| formula | space group | functional | result |
|---|---|---|---|
| CdGaSbS | R3m | DFT-r2SCAN | volume of the unit cell (hexagonal axes) 325.9 Å³; number of atoms in the cell 12 |
| orthorhombic C₃Si₇ | Imm2 | PET-OMAD-S (machine-learned potential) | unit cell volume 270.8 Å³; number of formula units Z 2 |
| Ba2CuNbO6 | Fm-3m | DFT-r2SCAN | conventional cell volume 524.4 Å³; number of atoms in the cell 40; volume per atom 13.11 Å³ |
| orthorhombic As₂Mg₂Zn | Ibam | DFT-r2SCAN | unit cell volume 393.7 Å³; number of formula units Z 4 |
| orthorhombic Co₄NiPt₃ | C222 | DFT-PBEsol | unit cell volume 197.7 Å³; number of atoms in the cell 16 |
| orthorhombic Sc₂Se₃ | Pnma | SevenNet-0 (machine-learned potential) | conventional cell volume (20 atoms) 428.6 Å³; volume per atom 21.43 Å³ |
| monoclinic Ba₄SiSnTe₈ | Pm | DFT-r2SCAN | unit cell volume (14 atoms) 554.4 Å³; volume per atom 39.60 Å³ |
| trigonal FeLaN₂ | P3₁21 | DFT-r2SCAN | unit-cell volume (Z = 3) 177.1 Å³ |
| triclinic ClINbSe₂ | P1̄ | r²SCAN+rVV10 | cell volume V (10 atoms) 267.6 Å³; volume per atom 26.76 Å³ |
| BaTiTe3 | P3m1 | DFT-r2SCAN | unit-cell volume 170.2 Å³; number of formula units Z 1 |
| trigonal Co₂MgSn₂Zn₃ | P3m1 | DFT-r2SCAN | unit cell volume (8 atoms) 128.6 Å³ |
| orthorhombic Cu₅MnSc₆ | Immm | DFT-r2SCAN | volume of the conventional unit cell 417.4 Å³; number of formula units Z 2; volume per atom 17.39 Å³ |
| TiNbN | P4/nmm | optB86b-vdW | unit cell volume 76.50 Å³; number of formula units Z 2 |
| monoclinic Nb₂O₆Sn | C2/c | SevenNet-0 (machine-learned potential) | unit cell volume (Z = 4) 491.8 Å³; volume per atom 13.66 Å³ |
| orthorhombic In₂IrLa | Cmcm | DFT-r2SCAN | volume of the unit cell 373.9 Å³; number of atoms in the cell 16 |
| YZn2 | P-62m | DFT-HSE06 | unit cell volume (9 atoms) 182.8 Å³; volume per atom 20.31 Å³ |
| orthorhombic Cl₄MnZn | Cmcm | r²SCAN+U+rVV10 | volume of the conventional unit cell 542.4 Å³; number of formula units Z 4 |
| trigonal Hg₃Mo₈Se₁₆ | P3̄m1 | r²SCAN+rVV10 | unit-cell volume 602.9 Å³; number of formula units Z 1; volume per atom 22.33 Å³ |
| delafossite YCuO2 | R-3m | DFT (LDA) | volume of the conventional unit cell (hexagonal axes) 176.1 Å³; number of atoms in the cell 12; volume per atom 14.67 Å³ |
| orthorhombic Ca₂PbSe₃ | Immm | r²SCAN+rVV10 | unit cell volume (Z = 2) 324.1 Å³ |
| trigonal Cs₂Ge₃I₉Rb | P3̄m1 | DFT (LDA) | volume of the conventional unit cell 581.3 Å³; number of atoms in the cell 15 |
| orthorhombic Fe₆Ga₆Sc | Immm | DFT-r2SCAN | conventional cell volume (Z = 2) 359.8 Å³ |
| monoclinic O₉Sc₂V₄ | C2/c | r²SCAN+U | unit-cell volume (60 atoms) 640.2 Å³ |
| trigonal SnTa | P3̄m1 | DFT-r2SCAN | conventional cell volume (Z = 40) 2124 Å³; volume per atom 26.55 Å³ |
| VNiC | P-1 | DFT-r2SCAN | unit-cell volume (Z = 26) 744.1 Å³ |
| Sc3AlO | Pmmm | MS2 | unit cell volume (Z = 1) 86.49 Å³; volume per atom 17.30 Å³ |
| K4OBr2 | I4/mmm | optB86b-vdW | cell volume V (Z = 2) 428.1 Å³ |
| tetragonal As₂CuLa₂O₂Ti | P4̄m2 | DFT-r2SCAN | volume of the unit cell 151.6 Å³; number of atoms in the cell 8 |
| tetragonal PbS₂ | I4/mcm | MACE-MPA-0 (machine-learned potential) | unit cell volume 293.1 Å³; number of formula units Z 4; volume per atom 24.42 Å³ |
| monoclinic Hf₂P₆Y₃Zr | C2/m | PET-MAD-S 1.6 (machine-learned potential) | cell volume V 485.7 Å³; number of formula units Z 2; volume per atom 20.24 Å³ |
| Cu2HgSiS4 | Pmn21 | PET-OMAD-S (machine-learned potential) | conventional cell volume 300.1 Å³; number of atoms in the cell 16 |
| Cu3HgI3 | C2/m | r²SCAN+rVV10 | unit cell volume (Z = 4) 848.1 Å³; volume per atom 30.29 Å³ |